r²SCAN gives tetragonal AlMg2Y in P4/mmm an imaginary part of the interband dielectric function at 3 eV of 10 and an imaginary part of the interband dielectric function at 5 eV of 6.1.

r²SCAN predicts that Sc7Pd2Te2 in Imm2 has a Sc 3d contribution to N(E_F) in states per eV per Sc atom of 1.07, a Pd 4d contribution to N(E_F) in states per eV per Pd atom of 0.11, a Te 5s contribution to N(E_F) in states per eV per Te atom of 0.007 and a Te 5p contribution to N(E_F) in states per eV per Te atom of 0.037.

r²SCAN gives the (110) face of tetragonal yttrium palladium borocarbide (YPd2B2C) in I4/mmm a surface formation energy of 1.5 J/m^2.

r2SCAN+rVV10 predicts that CsYTeSe in R3m has a Cs 5p electron count per atom (filled states) of 6.0, a centre of gravity of the occupied Cs 5p states with respect to the top of the valence band of -8.87 eV, an Y 4d electron count per atom (filled states) of 1.8, a Te 5s electron count per atom (filled states) of 1.7, a centre of gravity of the occupied Te 5s states with respect to the top of the valence band of -10.07 eV and a Te 5p electron count per atom (filled states) of 4.9.

r²SCAN predicts that tetragonal CoCu2Sr2O2S2 in I4/mmm has a splitting between the top valence band and the next same-spin band of 0.02 eV.

LDA predicts that orthorhombic CIN in Pmmn has a V/N of 25 Å^3/atom.

PET-OMat-S (machine-learned potential) gives Sc2Pd11AuIn2 in I4/mmm a V/N of 16 Å^3/atom.

r2SCAN+rVV10 predicts that the (010) face of orthorhombic SnSiO4 in Cmmm (12.9 Å film) has a surface IP of 7.6 eV.

LDA predicts that Rh2Sb in P63/mmc has a heat of formation of 0.0 eV per atom.

r2SCAN+rVV10 with HSE06 band edges gives Fm-3m YP(100) on Cmcm BaPdS2(010) (remark: this method failed a lab check: a barrier's change between two metals on one substrate) a Schottky barrier height for electrons of 0.159 eV and a Schottky barrier height for holes of 1.04 eV.

HLE16 gives the Pb_Al defect in tetragonal AlAgSiS4 in I-4 (1 in 5) a cell spin magnetic moment of 0.996 μB and a maximum site-projected spin moment of 0.148 μB.

r²SCAN predicts that Ca2GaIrO6 in P21/c has an electron band mass of 7.90 m_e.

optPBE-vdW predicts that cubic PbCuPtMg in F-43m has a lowest optical phonon frequency at Γ (imaginary shown as negative) of 63.65 cm^-1.

r²SCAN gives tetragonal Sc2La2BaO7 in I4/mmm a heat of formation of -3.7 eV per atom.

r2SCAN+rVV10 with HSE06 band edges predicts that the V_Ge defect in monoclinic Sc2GeTe4 in C2/m (in the growth that favours it most) has a defect formation energy E^f for a mid-gap Fermi level of -0.40 eV.

r²SCAN gives hexagonal Zn3NiNb2 in P63/mmc a reflectance at 450 nm of 52 %, a reflectance at 550 nm of 56 %, a reflectance at 633 nm of 56 % and a reflectance at 650 nm of 57 %.